First-principles data

Crystal  Symmetry  Method  Remark  Result
Hf6TiSb2  P-62m  r2SCAN  -  main component Vzz of the EFG tensor at Ti 1.82 ×10²¹ V/m²; asymmetry parameter η of the Ti EFG tensor 0.00; absolute value of eQV_zz/h at the titanium nucleus 10.8 MHz; highest Ti NQR frequency 2.32 MHz; main component Vzz of the EFG tensor at Sb 1.47 ×10²¹ V/m²; asymmetry parameter η of the Sb EFG tensor 0.00
RbLiRhF6  P312  r2SCAN  -  spontaneous magnetization 0.080 T
BaNiC2  Amm2  r2SCAN with spin–orbit coupling  The undoped crystal's own electrons and holes change the coefficient by 10 μV/K or more up to 10¹⁸ per cm³ at 300 K, up to 10²⁰ at 600 K and up to 10²⁰ at 900 K, and the second set's often at heavier doping and lower temperature too. Those values, of which some even have their sign reversed, hang on the gap, and on giving electrons and holes the same relaxation time. r2SCAN usually makes a gap too narrow. HSE06 gives these bands a gap of 0.77 eV  intrinsic c-axis conductivity per unit relaxation time (σc/τ) at room temperature 0.0060 ×10¹⁸ per Ω m s; intrinsic c-axis conductivity per unit relaxation time (σc/τ) at T = 600 K 0.51 ×10¹⁸ per Ω m s; intrinsic c-axis conductivity per unit relaxation time (σc/τ) at T = 900 K 2.9 ×10¹⁸ per Ω m s
Ba6SeS3Br2  C2/m  r2SCAN+rVV10  -  bare Drude plasma energy 3.29 eV; smallest principal value of unscreened ħω_p 3.20 eV; lowest bulk plasmon energy 1.66 eV; width of the transparency window above the plasmon 2.18 eV; solar absorptance of an opaque sample 62 %; daylight transmission at 10 nm thickness 97 %